Calculated properties

With r²SCAN+U, we obtain for BaY2CoO5 [Pnma] (remark: has imaginary modes; without LO-TO splitting) a highest zone-center phonon of 603 cm-1.